Simulation summary

compound & space group & method & remark & total magnetic moment per formula unit [μB] \\
\hline
O8Ti2VW & Cmm2 & LDA & another spin order may be lower & 2.12 \\
Cs2KO6Os & P-421m & r²SCAN & the magnetic order is undecided & 1.0 \\
CdFeNbO5 & C2/c & PBE+U & - & 0.00 \\
BCFe2Sc & Cmcm & r²SCAN & - & 0.00 \\
KHf2Zr4As3Te6 & Amm2 & r²SCAN & - & 0.00 \\
CoFe2Pd & Cmmm & r²SCAN & another spin order may be lower & 7.95 \\
FeO4V & Cmmm & GGA-PBE & not the ground state & 3.37 \\
MnFeS2O8 & C2/m & PBE+U & another spin order may be lower & 9.0 \\
Hg6GeSe & P3m1 & r2SCAN+rVV10 & - & 0.00 \\
Ba3NiO9Ta2 & P-3m1 & GGA-PBEsol & other calculations of this phase find no net moment & 2.00 \\
C8KO6Ta3Ti9 & P31m & r²SCAN & - & 0.00 \\
FeLa6Pd2 & P21/c & r²SCAN & - & 1.07 \\